Simulation summary

We ran r2SCAN on Nb2Ni3Si (space group P63/mmc) and found that its magnetic moment per formula unit is 3.04 μB. We ran HSE12 on orthorhombic Ti5Cu6Al (space group Immm) (remark: another spin order may be lower) and found that its magnetic moment is 5.26 μB per formula unit. When LiAlSi2N4 (space group Pc) is calculated with HSE06, the net moment per formula unit is 0.00 μB. We ran optB86b-vdW on γ′-Ni3Al (space group Pm-3m) and found that its net moment is 0.71 μB per formula unit. We ran PBEsol+SOC on tetragonal MnPtAu2 (space group P4/mmm) (remark: not the ground state) and found that its magnetic moment is 4.77 μB/formula unit. When Sn2Nb2O7 (space group C2) is calculated with r2SCAN, the total spin moment is 0.00 μB/formula unit. We ran r2SCAN+rVV10 on cubic Rb3CrTe4 (space group I-43m) (remark: another spin order may be lower) and found that its net magnetic moment is 1.00 μB per formula unit. We ran r2SCAN on rhombohedral VPt2Al4 (space group R-3m) (remark: not the ground state) and found that its net magnetic moment is 0.00 μB/formula unit. We ran HSE06 on tetragonal Be2SiC2 (space group P42/nmc) and found that its net magnetic moment is 0.00 μB per formula unit. When rhombohedral Al3VO6 (space group R3) is calculated with r2SCAN+U, the net magnetic moment is 0.00 μB per formula unit. When La5Ag2Sb (space group I4/mcm) is calculated with r2SCAN+rVV10, the net magnetic moment is 1.45 μB/formula unit. When tetragonal Cs2RbVF7 (space group P4/mbm) is calculated with r2SCAN (remark: another spin order may be lower), the total magnetic moment is 1.00 μB/formula unit. When tetragonal Rb2CdF4 (space group I4/mmm) is calculated with r2SCAN+rVV10, the magnetic moment is 0.00 μB/formula unit. When trigonal KInW2O8 (space group P-3m1) is calculated with r2SCAN, the net moment is 0.00 μB per formula unit. We ran r2SCAN on CaCu4Si3 (space group P4/mmm) and found that its total spin moment is 0.00 μB per formula unit. When monoclinic ScHCl2 (space group C2/m) is calculated with r2SCAN+rVV10, the total magnetic moment per formula unit is 0.00 μB. We ran r2SCAN on cubic GdHfIr2 (space group Fm-3m) and found that its magnetic moment is 6.93 μB/formula unit. We ran MVS on rhombohedral ZnIrF6 (space group R-3) and found that its total magnetic moment is 1.00 μB/formula unit. We ran r2SCAN on ThGa4 (space group P6/mmm) and found that its total spin moment is 0.00 μB/formula unit. When orthorhombic CaEuAl8 (space group Cmmm) is calculated with PBE (remark: another spin order may be lower), the total spin moment is 6.91 μB/formula unit. When rhombohedral ScOCl (space group R-3m) is calculated with r2SCAN, the total magnetic moment is 0.00 μB/formula unit. We ran r2SCAN on triclinic VCu3Si8P12 (space group P1) and found that its net magnetic moment is 0.00 μB/formula unit. We ran r2SCAN on Na2Ni3Se4 (space group Immm) and found that its magnetic moment is 0.00 μB/formula unit. We ran HSE06 on RuV2O5 (space group C2/c) and found that its magnetic moment per formula unit is 2.0 μB. We ran r2SCAN+rVV10 on cubic CsGeBr3 and found that its magnetic moment per formula unit is 0.00 μB. When triclinic Tl4TiO4 (space group P-1) is calculated with r2SCAN+rVV10, the net moment per formula unit is 0.00 μB. When YScPa2O8 (space group P4/mmm) is calculated with r2SCAN, the net magnetic moment is 0.00 μB per formula unit. We ran r2SCAN on tetragonal Ga2CrS4 (space group I-4) and found that its magnetic moment per formula unit is 0.00 μB. We ran r2SCAN+D4 on monoclinic Bi3SbS6 (space group C2/m) and found that its magnetic moment is 0.00 μB per formula unit. We ran r2SCAN on Sc3SnO (space group Pm-3m) and found that its total magnetic moment per formula unit is 0.00 μB. We ran HISS on orthorhombic PuSi2 (space group Cmmm) and found that its net magnetic moment is 0.00 μB/formula unit. We ran PW91 on orthorhombic Fe2MnPt3Ni2 (space group Pmmm) (remark: another spin order may be lower) and found that its magnetic moment per formula unit is 11.56 μB.